Calculated properties

compound  symmetry  functional  result
Ag2 Al1 In1 Y4  R-3m  r2SCAN meta-GGA  ħω_p 2.82 eV; root-mean-square Fermi velocity 3.49 ×10⁵ m/s; ρ_0λ product 22.6 ×10⁻¹⁶ Ω m²; ħω_p,min 2.81 eV; largest principal plasma frequency 2.82 eV; electrical resistivity times electron mean free path (ρ·λ) for transport along the best axis 22.6 ×10⁻¹⁶ Ω m²
Ce1 Fe1 Rh1 Si2  I-4m2  r2SCAN meta-GGA  ħω_p 2.05 eV; root-mean-square Fermi velocity 1.95 ×10⁵ m/s; ρ_0λ product 26.0 ×10⁻¹⁶ Ω m²; ħω_p,min 1.79 eV; largest principal plasma frequency 2.48 eV; electrical resistivity times electron mean free path (ρ·λ) for transport along the best axis 18.2 ×10⁻¹⁶ Ω m²
Rb2CrCl4  I4/mmm  r2SCAN+U+rVV10  ħω_p 1.57 eV; root-mean-square Fermi velocity 5.07 ×10⁵ m/s; ρ_0λ product 106 ×10⁻¹⁶ Ω m²; ħω_p,min 0.17 eV; largest principal plasma frequency 1.91 eV; electrical resistivity times electron mean free path (ρ·λ) for transport along the best axis 70.9 ×10⁻¹⁶ Ω m²
Ga3 Ge2 Y2  C2/m  r2SCAN meta-GGA  ħω_p 4.49 eV; root-mean-square Fermi velocity 7.56 ×10⁵ m/s; ρ_0λ product 19.5 ×10⁻¹⁶ Ω m²; ħω_p,min 4.13 eV; largest principal plasma frequency 4.90 eV; electrical resistivity times electron mean free path (ρ·λ) for transport along the best axis 17.3 ×10⁻¹⁶ Ω m²
Ga3 Ni2 Sc2  C2/m  r2SCAN meta-GGA  ħω_p 4.02 eV; root-mean-square Fermi velocity 3.65 ×10⁵ m/s; ρ_0λ product 12.9 ×10⁻¹⁶ Ω m²; ħω_p,min 2.76 eV; largest principal plasma frequency 4.69 eV; electrical resistivity times electron mean free path (ρ·λ) for transport along the best axis 9.92 ×10⁻¹⁶ Ω m²
Ca3Zn3Ga8  Immm  r2SCAN meta-GGA  ħω_p 4.24 eV; root-mean-square Fermi velocity 7.10 ×10⁵ m/s; ρ_0λ product 20.8 ×10⁻¹⁶ Ω m²; ħω_p,min 3.41 eV; largest principal plasma frequency 4.78 eV; electrical resistivity times electron mean free path (ρ·λ) for transport along the best axis 18.1 ×10⁻¹⁶ Ω m²
Sr5Ga9  R-3m  r2SCAN meta-GGA  ħω_p 3.40 eV; root-mean-square Fermi velocity 5.90 ×10⁵ m/s; ρ_0λ product 26.7 ×10⁻¹⁶ Ω m²; ħω_p,min 1.38 eV; largest principal plasma frequency 4.05 eV; electrical resistivity times electron mean free path (ρ·λ) for transport along the best axis 19.3 ×10⁻¹⁶ Ω m²
As2 Pd1 U1  P4/nmm  r2SCAN meta-GGA  ħω_p 3.50 eV; root-mean-square Fermi velocity 4.89 ×10⁵ m/s; ρ_0λ product 26.6 ×10⁻¹⁶ Ω m²; ħω_p,min 1.00 eV; largest principal plasma frequency 4.23 eV; electrical resistivity times electron mean free path (ρ·λ) for transport along the best axis 19.1 ×10⁻¹⁶ Ω m²
Au2 Hf1 Pd3  Cmmm  r2SCAN meta-GGA  ħω_p 4.42 eV; root-mean-square Fermi velocity 6.47 ×10⁵ m/s; ρ_0λ product 17.5 ×10⁻¹⁶ Ω m²; ħω_p,min 3.20 eV; largest principal plasma frequency 5.30 eV; electrical resistivity times electron mean free path (ρ·λ) for transport along the best axis 12.2 ×10⁻¹⁶ Ω m²
Pt1 Sb1 Ta6  Pm-3  r2SCAN meta-GGA  ħω_p 2.57 eV; root-mean-square Fermi velocity 1.97 ×10⁵ m/s; ρ_0λ product 17.1 ×10⁻¹⁶ Ω m²; charge-current spin polarization P_j -1 %
Sc3Ni4Ge2Si2  Immm  r2SCAN meta-GGA  ħω_p 2.70 eV; root-mean-square Fermi velocity 3.14 ×10⁵ m/s; ρ_0λ product 23.3 ×10⁻¹⁶ Ω m²; ħω_p,min 2.09 eV; largest principal plasma frequency 3.40 eV; electrical resistivity times electron mean free path (ρ·λ) for transport along the best axis 16.5 ×10⁻¹⁶ Ω m²
Ba1 Cu2 Ga4 Pd1  R-3m  r2SCAN meta-GGA  ħω_p 5.07 eV; root-mean-square Fermi velocity 7.21 ×10⁵ m/s; ρ_0λ product 14.7 ×10⁻¹⁶ Ω m²; ħω_p,min 2.14 eV; largest principal plasma frequency 6.02 eV; electrical resistivity times electron mean free path (ρ·λ) for transport along the best axis 10.7 ×10⁻¹⁶ Ω m²
Rh1 Sr1 Zn3  C2/m  r2SCAN meta-GGA  ħω_p 3.95 eV; root-mean-square Fermi velocity 5.22 ×10⁵ m/s; ρ_0λ product 18.6 ×10⁻¹⁶ Ω m²; ħω_p,min 2.12 eV; largest principal plasma frequency 4.94 eV; electrical resistivity times electron mean free path (ρ·λ) for transport along the best axis 13.1 ×10⁻¹⁶ Ω m²
Pt3 Y1 Zn2  P6/mmm  r2SCAN meta-GGA  ħω_p 4.90 eV; root-mean-square Fermi velocity 5.97 ×10⁵ m/s; ρ_0λ product 13.9 ×10⁻¹⁶ Ω m²; ħω_p,min 3.74 eV; largest principal plasma frequency 6.64 eV; electrical resistivity times electron mean free path (ρ·λ) for transport along the best axis 8.93 ×10⁻¹⁶ Ω m²
P3 Pt1 Te4 Y8  R-3m  r2SCAN+rVV10  ħω_p 1.94 eV; root-mean-square Fermi velocity 2.82 ×10⁵ m/s; ρ_0λ product 40.6 ×10⁻¹⁶ Ω m²; ħω_p,min 1.93 eV; largest principal plasma frequency 1.97 eV; electrical resistivity times electron mean free path (ρ·λ) for transport along the best axis 38.9 ×10⁻¹⁶ Ω m²
Ir1 Pd1 Pt1  C2/m  r2SCAN meta-GGA  ħω_p 5.44 eV; root-mean-square Fermi velocity 3.82 ×10⁵ m/s; ρ_0λ product 7.09 ×10⁻¹⁶ Ω m²; ħω_p,min 4.33 eV; largest principal plasma frequency 6.36 eV; electrical resistivity times electron mean free path (ρ·λ) for transport along the best axis 5.53 ×10⁻¹⁶ Ω m²
Au1 Hf4 Pd1  P4/mmm  r2SCAN meta-GGA  ħω_p 3.81 eV; root-mean-square Fermi velocity 4.17 ×10⁵ m/s; ρ_0λ product 16.1 ×10⁻¹⁶ Ω m²; ħω_p,min 2.91 eV; largest principal plasma frequency 4.18 eV; electrical resistivity times electron mean free path (ρ·λ) for transport along the best axis 13.8 ×10⁻¹⁶ Ω m²
In1 Pd4 Pt4  I4/mmm  r2SCAN meta-GGA  ħω_p 5.51 eV; root-mean-square Fermi velocity 4.01 ×10⁵ m/s; ρ_0λ product 7.79 ×10⁻¹⁶ Ω m²; ħω_p,min 5.24 eV; largest principal plasma frequency 6.03 eV; electrical resistivity times electron mean free path (ρ·λ) for transport along the best axis 6.69 ×10⁻¹⁶ Ω m²
TiCo2Ni6  C2/m  r2SCAN meta-GGA  ħω_p 3.50 eV; root-mean-square Fermi velocity 2.27 ×10⁵ m/s; ρ_0λ product 11.5 ×10⁻¹⁶ Ω m²; ħω_p,min 3.08 eV; largest principal plasma frequency 3.70 eV; electrical resistivity times electron mean free path (ρ·λ) for transport along the best axis 9.54 ×10⁻¹⁶ Ω m²
Cu2 Ga2 Ni2 Pt1  C2/m  r2SCAN meta-GGA  ħω_p 5.61 eV; root-mean-square Fermi velocity 5.81 ×10⁵ m/s; ρ_0λ product 9.35 ×10⁻¹⁶ Ω m²; ħω_p,min 4.73 eV; largest principal plasma frequency 6.29 eV; electrical resistivity times electron mean free path (ρ·λ) for transport along the best axis 7.40 ×10⁻¹⁶ Ω m²
Ba1 Li1 Pt2 Sn2  P-3m1  r2SCAN meta-GGA  ħω_p 4.77 eV; root-mean-square Fermi velocity 6.27 ×10⁵ m/s; ρ_0λ product 16.2 ×10⁻¹⁶ Ω m²; ħω_p,min 1.33 eV; largest principal plasma frequency 5.76 eV; electrical resistivity times electron mean free path (ρ·λ) for transport along the best axis 11.4 ×10⁻¹⁶ Ω m²
Ag1 O6 Ta2  P4/mmm  r2SCAN meta-GGA  ħω_p 1.50 eV; root-mean-square Fermi velocity 1.49 ×10⁵ m/s; ρ_0λ product 36.5 ×10⁻¹⁶ Ω m²; ħω_p,min 0.75 eV; largest principal plasma frequency 1.76 eV; electrical resistivity times electron mean free path (ρ·λ) for transport along the best axis 27.2 ×10⁻¹⁶ Ω m²
Ga2 La1 Pt2 Sc1  P-3m1  r2SCAN meta-GGA  ħω_p 4.15 eV; root-mean-square Fermi velocity 4.88 ×10⁵ m/s; ρ_0λ product 15.0 ×10⁻¹⁶ Ω m²; ħω_p,min 3.97 eV; largest principal plasma frequency 4.23 eV; electrical resistivity times electron mean free path (ρ·λ) for transport along the best axis 13.5 ×10⁻¹⁶ Ω m²
Sb2 Sc1 Y1  R-3m  r2SCAN+rVV10  ħω_p 2.52 eV; root-mean-square Fermi velocity 7.22 ×10⁵ m/s; ρ_0λ product 56.6 ×10⁻¹⁶ Ω m²; ħω_p,min 2.52 eV; largest principal plasma frequency 2.54 eV; electrical resistivity times electron mean free path (ρ·λ) for transport along the best axis 55.8 ×10⁻¹⁶ Ω m²